DFT results

EAM (force field) run on Fe2CoPd3 [P2/m] (remark: without LO-TO splitting) finished: maximum zone-center phonon frequency (no LO-TO splitting) = 250 cm-1
HSE06 hybrid DFT run on La3VO5(OH)3(121) slab [P21/m, no. 11], H (out of VO2H) termination above O (out of O2H), OH (out of O2H), 4 O, VO2 (out of VO2H) and 3 La, from the bulk band edges finished: surface ionization potential = 4.79 eV
HSE06 hybrid DFT run on CdZn2SSe2 [Cm], +3% uniaxial strain along [100], other dimensions held finished: calculated Eg (direct) = 1.938 eV
r2SCAN meta-GGA run on Cr2CoB2 [P4/mbm, no. 127] finished: volume per atom = 8.9 Å³/atom
r2SCAN meta-GGA run on CoIrSi [Pnma] finished: Bader volume averaged over Co sites = 10.0 Å³, Bader volume averaged over Ir sites = 18.1 Å³, Bader volume averaged over Si sites = 8.5 Å³
r2SCAN meta-GGA run on Sr2Zn2Ga3 [C2/m, no. 12] finished: Zn 3d orbital occupancy per atom = 10, Zn 3d-band center vs. EF (occupied states) = -7.56 eV, Ga 4s orbital occupancy per atom = 1.4, Ga 4s-band center vs. EF (occupied states) = -6.40 eV, Ga 4p orbital occupancy per atom = 2.9, Ga 4p-band center vs. EF (occupied states) = -2.65 eV
r2SCAN+rVV10 with HSE06 band edges run on cubic LaPd3(110) on top of monoclinic TiS3(001) (remark: this method failed a lab check: a barrier's change between two metals on one substrate) finished: n-SBH = 0.28 eV, p-SBH = 0.81 eV
r2SCAN meta-GGA run on La3Sc [I4/mmm, no. 139] (remark: metallic, and in good metals electrons carry most of the heat) finished: ratio of bulk modulus to shear modulus = 1.61, longitudinal speed of sound = 3.10 km s⁻¹, shear wave velocity = 1.81 km s⁻¹, Debye sound velocity vD = 2.01 km s⁻¹, T_Debye = 185 K, κ_min = 0.36 W/mK